First-principles data

Compound & Space group & Method & Remark & Result \\
\hline
Tl4AtBr3 & Cmmm & r2SCAN+rVV10 shifted to the HSE06 gap & - & refractive index at long wavelengths 2.32; electronic permittivity 5.37; refractive index at 589 nm 2.50; birefringence at long wavelengths 0.007; birefringence at 589 nm 0.011; onset of direct absorption at 1 per μm 2.57 eV \\
Ba2Zn2Sb2O & P63/mmc & r2SCAN + SOC & The undoped crystal's own electrons and holes change the coefficient by 10 μV/K or more up to 10¹⁹ per cm³ at 900 K, and the second set's often at heavier doping and lower temperature too. Those values hang on the gap, and on giving electrons and holes the same relaxation time. r2SCAN usually makes a gap too narrow. HSE06 gives these bands a gap of 0.85 eV & undoped Seebeck coefficient (a, 600 K) -58 μV/K; undoped Seebeck coefficient (a, 900 K) -111 μV/K \\